{"compound": "Al3H7S", "space_group": "P3m1", "method": "r²SCAN+rVV10 shifted to the HSE06 gap", "E_onset (direct absorption, α = 1/μm) [eV]": 4.85, "calculated absorption threshold measured from the band-gap energy [eV]": 0.10, "E_onset (direct absorption, α = 10/μm) [eV]": 5.44, "absorption coefficient at 589 nm from direct transitions [per μm]": 0.00, "photovoltaic efficiency limit of a 0.5 μm film from direct optical transitions [%]": 0.0}
{"compound": "ZrF4", "space_group": "P2_1/c", "system": "V(F) center, Wyckoff 4e, x = 0.14, y = 0.66, z = 0.52", "method": "r²SCAN with HSE06 band edges", "ZPL for capture of a valence-band hole (initial charge state 0) [eV]": 6.98}
{"compound": "CuAg2F4", "space_group": "C2/m", "method": "DFT-r2SCAN", "formation energy relative to the convex hull [meV per atom]": 35, "energy of cohesion [eV atom⁻¹]": 3.31, "crystallographic density Dx [g/cc]": 6.55}
{"compound": "HfGeF8", "space_group": "Pbcm", "method": "r²SCAN+rVV10", "cell volume per atom [Å3/atom]": 11.6}
{"compound": "CaGe2P2", "space_group": "P4_2mc", "method": "DFT-r2SCAN", "formation energy relative to the convex hull [meV per atom]": 94, "energy of cohesion [eV atom⁻¹]": 3.81, "crystallographic density Dx [g/cc]": 3.67}
{"compound": "Aurivillius-phase W2Bi2O9", "space_group": "Pbcn", "system": "W(i) center", "method": "DFT-HSE06", "remark": "further charges may be stable", "transition level ε(2+/1+) measured from the VBM [eV]": 2.78, "transition level ε(2+/1+) measured down from the CBM [eV]": 0.79}
{"compound": "TiAlN2(001) [P4/mmm] [rock salt (100)] deposited on PbSe(100) [Fm-3m]", "method": "r²SCAN+rVV10", "minimum atom–atom distance between film and substrate [Å]": 2.81}
{"compound": "Sc2Si", "space_group": "P-62m", "method": "DFT-PBEsol", "N(E) within ~0.2 eV of EF [states/eV per atom]": 1.327}